* SrTiN2 in P21/c: r²SCAN formation energy from the elements -1.5 eV per atom
* BaCO$_3$ in R3m, No. 160, +3% axial strain in the [0001] direction: HSE06@PBE computed smallest direct gap 6.530 eV
* Cr$_3$Li$_3$O$_8$Si in P2/m, No. 10: r2SCAN+U formation energy from the elements -2.5 eV per atom
* AuIn, (110) film, about 8 Å thick, with Cu for the outermost Au: PBEsol avg. NN distance r$_{NN}$ 2.825 Å, thickness excluding van der Waals radii 5.167 Å, minimum distance d$_{min}$ from a substitution site to any atom in the rest of the slab 2.728 Å